1. NdCu₂Si₂ (neodymium copper silicide) [I4/mmm]: r²SCAN (ρλ)_max (worst transport axis) 16.3 ×10⁻¹⁶ Ω m²
2. CsPtUO6 [Imma]: r²SCAN (ρλ)_max (worst transport axis) 79.6 ×10⁻¹⁶ Ω m²
3. Pt$_{5}$PdY$_{4}$ [C2/m]: r²SCAN (ρλ)_max (worst transport axis) 23.5 ×10⁻¹⁶ Ω m²
4. YRh2 [P63/mmc]: r²SCAN (ρλ)_max (worst transport axis) 36.4 ×10⁻¹⁶ Ω m²
5. AlNi$_{14}$Si [P4/mmm]: r²SCAN (ρλ)_max (worst transport axis) 11.8 ×10⁻¹⁶ Ω m², spin polarization P of the electric current 48 %
6. In$_{2}$CoSc$_{5}$ [Pbam]: r²SCAN (ρλ)_max (worst transport axis) 45.5 ×10⁻¹⁶ Ω m²
7. Pt$_{2}$PdB [Imma]: r²SCAN (ρλ)_max (worst transport axis) 13.8 ×10⁻¹⁶ Ω m²
8. SnCo$_{3}$Zr$_{2}$ [P6$_{3}$/mmc]: r²SCAN (ρλ)_max (worst transport axis) 45.9 ×10⁻¹⁶ Ω m²
9. Ca2FeIr4Si3 [P-4m2]: r²SCAN (ρλ)_max (worst transport axis) 48.8 ×10⁻¹⁶ Ω m²
10. CuCoYGe$_{2}$ [I$\bar{4}$m2]: r²SCAN (ρλ)_max (worst transport axis) 19.6 ×10⁻¹⁶ Ω m², spin polarization P of the electric current 47 %
11. ZnAg$_{2}$Mg [Imm2]: r²SCAN (ρλ)_max (worst transport axis) 16.6 ×10⁻¹⁶ Ω m²
12. CuMnLaGe$_{2}$ [I$\bar{4}$m2]: r²SCAN (ρλ)_max (worst transport axis) 23.4 ×10⁻¹⁶ Ω m², spin polarization P of the electric current 42 %
13. CoFe$_{4}$ [R$\bar{3}$m]: r²SCAN (ρλ)_max (worst transport axis) 12.9 ×10⁻¹⁶ Ω m², spin polarization P of the electric current 72 %
14. YTaFe2 [P4/mmm]: r²SCAN (ρλ)_max (worst transport axis) 20.2 ×10⁻¹⁶ Ω m², spin polarization P of the electric current 49 %
15. Cr$_{2}$N [Pbcn]: r²SCAN (ρλ)_max (worst transport axis) 113 ×10⁻¹⁶ Ω m²
16. Ga$_{2}$Ir$_{2}$Y [P4/nmm]: r²SCAN (ρλ)_max (worst transport axis) 26.0 ×10⁻¹⁶ Ω m²